SrGa2In2 (Imm2), (010)-plane biaxial strain: -2.4%, cell clamped out of plane; SevenNet-l3i5 (machine-learned potential); energy relative to the unstrained cell: 8.302 meV/atom; mean in-plane stress, positive in tension: -2.286 GPa
ScAlN2 (P3m1), +2.4% (0001) biaxial strain; LDA; energy relative to the unstrained cell: 4.589 meV/atom; mean in-plane stress, positive in tension: 1.713 GPa
NbSiAs (P4/nmm), -3.6% (001) biaxial strain; PET-OMat-S (machine-learned potential); energy relative to the unstrained cell: 46.44 meV/atom; mean in-plane stress, positive in tension: -13.75 GPa
3C-SiC (F-43m), +2% uniaxial strain along [001], other dimensions held; PET-OMAD-S (machine-learned potential); energy relative to the unstrained cell: 4.763 meV/atom; uniaxial stress, positive in tension: 7.337 GPa
zinc blende ZnTe, (001)-plane biaxial strain: +3%, cell clamped out of plane; r²SCAN; energy relative to the unstrained cell: 16.18 meV/atom; mean in-plane stress, positive in tension: 2.889 GPa
SnSe2, sheet, +2.4% uniaxial strain in its plane, at right angles to a shortest lattice vector; WC; energy relative to the unstrained cell: 4.151 meV/atom; uniaxial stress, positive in tension: 1.385 N/m
rock salt BaSe, -0.75% (001) biaxial strain; PET-MAD-S 1.6+D3(BJ) (machine-learned potential); energy relative to the unstrained cell: 1.304 meV/atom; mean in-plane stress, positive in tension: -0.808 GPa
alpha′-Ag3In (Pm-3m), -1% biaxial strain in the (001) plane; PBEsol+D3(BJ) (remark: doubtful: the k-mesh, or the interpolation on it, may be too coarse); energy relative to the unstrained cell: -0.093 meV/atom; mean in-plane stress, positive in tension: -0.206 GPa
MgInAlO4 (R3m), -0.8% (0001) biaxial strain; PBEsol; energy relative to the unstrained cell: 1.444 meV/atom; mean in-plane stress, positive in tension: -2.381 GPa
Sn4Ge9Si3 (Cm), (100)-plane biaxial strain: -3%, cell clamped out of plane; MACE-MPA-0 (machine-learned potential); energy relative to the unstrained cell: 22.66 meV/atom; mean in-plane stress, positive in tension: -5.173 GPa
zinc-blende ZnSe (F-43m), -1.6% uniaxial strain along [001]; PET-OMAD-S+D3(BJ) (machine-learned potential); energy relative to the unstrained cell: 0.798 meV/atom; uniaxial stress, positive in tension: -0.723 GPa
NaYSe2 (R-3m), -2.4% biaxial strain in the (0001) plane, other dimensions held; PBEsol; energy relative to the unstrained cell: 11.38 meV/atom; mean in-plane stress, positive in tension: -3.092 GPa